MgAgBi intermetallic [P4/nmm] by rMS-RPBEl → calculated bandgap energy 0.00 eV